Simulation summary

We ran mBEEF on the (100) surface of Co3Ni (space group Pmmn) (4.0 Å film) and found that its work function is 4.99 eV. When the (010) surface of Zr3GaN (space group Cmcm) (ending in half a plane of Ga over 2 Zr) is calculated with DFT (r2SCAN), the work function is 4.32 eV.